Calculated properties

Formula  Symmetry  Case  Functional  Result
Hf6PtSe2  P31m  substitutional iodine on the selenium site (I_Se), on 1 of 12 sublattice sites  r2SCAN+SOC  density of states N(E) averaged over approximately EF ± 0.4 eV 0.536 states/eV per atom
MgFe6Sn6  P6/mmm  -  r²SCAN  shortest Fe–Fe bond length 2.69 Å; minimum Fe–Sn interatomic distance 2.69 Å; minimum Mg–Sn interatomic distance 2.95 Å
Sb2S3 (antimony trisulfide)  P2_1/c  -  r2SCAN+SOC  thermopower S at 900 K (undoped, direction of second-highest electrical conductivity) -203 μV/K
ZnCuAl  Ama2  -  rev-vdW-DF2  density of states N(E) averaged over approximately EF ± 0.2 eV 0.156 states/eV per atom
MoTeO6  R-3  hydrogen interstitial defect (H_i), atomic chemical potentials pinned by the products of host decomposition  r2SCAN with HSE06 band edges  formation energy with the Fermi level at midgap -0.68 eV
Ir5ZnIn2B2  P4/mbm  neutral Ir vacancy, site 2c at 0 0.5 0.5, Ir-rich  r²SCAN  defect formation energy without geometry optimisation 1.40 eV; ΔM_tot 0.0 μB
(20-1) monoclinic nickel diphosphide surface  C2/c  outermost layer P, subsurface Ni  r²SCAN  surface energy γ 1.36 J/m2
Ni2Fe3Sn(PO4)6  R3  -  r2SCAN+U  number of 3d electrons per nickel atom in filled states 8.2; DOS-weighted average of E − EF over occupied Ni 3d states -2.88 eV; number of 3d electrons per iron atom in filled states 5.6; DOS-weighted average of E − EF over occupied Fe 3d states -5.69 eV; number of 5s electrons per tin atom in filled states 0.6; DOS-weighted average of E − EF over occupied Sn 5s states -8.58 eV
KAgP2O6  P2_1/c  T = 300 K  r²SCAN  lattice thermal conductivity along the a axis 0.64 W/mK; κ_lat (b axis) 0.68 W/mK; lattice thermal conductivity along the c axis 1.1 W/mK
Sr2Fe2OSe2F2  I4/mmm  -  r²SCAN  ΔE_hull 26 meV per atom; crystallographic density Dx 5.34 g/cm3
RbZn4As3  P4/mmm  -  r²SCAN  number of 4p electrons per arsenic atom in filled states 4.7; occupied As 4p band centre relative to the VBM -2.82 eV
Ca3Mg7Ga4  C2/m  -  r²SCAN  atomic volume 23.3 A^3/atom
Li4HfIrO6  C2  -  r²SCAN  electron effective mass along an axis tilted 2 degrees from [101] 5.9 m₀; effective mass of electrons along the crystallographic b axis 7.7 m₀; electron effective mass along an axis tilted 2 degrees from [10−1] 20 m₀
2H-CuScO2  P63/mmc  -  r²SCAN  u_rms,∥c(Cu, 298 K) 0.066 Å; u_rms,⊥c(Cu, 298 K) 0.139 Å; u_rms,∥c(Sc, 298 K) 0.094 Å; u_rms,⊥c(Sc, 298 K) 0.064 Å; u_rms,∥c(O, 298 K) 0.070 Å; u_rms,⊥c(O, 298 K) 0.080 Å
CdPbF6  R-3  -  SevenNet-l3i5 (machine-learned potential)  lowest optical-branch frequency at the BZ center (negative for an imaginary mode) 89.43 cm^-1
Zr3AuP  Cmcm  -  r²SCAN  density of states at the Fermi level 0.82 per eV per atom
NaBaInTe3  P2_1/m  -  r2SCAN+rVV10  number of 5p electrons per barium atom in filled states 6.0; occupied Ba 5p band centre relative to the VBM -13.00 eV; number of 5s electrons per indium atom in filled states 1.1; occupied In 5s band centre relative to the VBM -5.84 eV; number of 5p electrons per indium atom in filled states 1.8; number of 5s electrons per tellurium atom in filled states 1.8
Tb2Ni2Sn  P4/mbm  -  r²SCAN  ρ × λ (worst axis) 20.8 ×10⁻¹⁶ Ω m²
Ba3YSe4  Cmmm  -  r2SCAN+rVV10  luminous transmittance of a 10 nm thick film 95 %; spectral extent of optical hyperbolicity 0.00 eV; mean imaginary part of the interband dielectric function from 800 to 2500 nm 0.74
C14 Laves phase DyMg2  -  -  r²SCAN  ħω_p,a 3.4 eV; plasma frequency ωp along c 3.1 eV
L10 FeNi  -  -  r²SCAN  logarithmic volume derivative of the magnetic moment 0.59; bulk modulus B 192 GPa
Ba2(OH)2IBr  P3m1  -  r2SCAN shifted to the HSE06 gap+SOC  ordinary refractive index at 589 nm 1.79; c-axis refractive index at 589 nm 1.82
CrTa2Te6  C2/m  -  r2SCAN+rVV10  computed Eg (1L) 0.00 eV
TiV3C  Pnma  -  r²SCAN  mean atoms-in-molecules (AIM) charge on Ti 1.14 e; mean atoms-in-molecules (AIM) charge on V 0.26 e; mean atoms-in-molecules (AIM) charge on C -1.94 e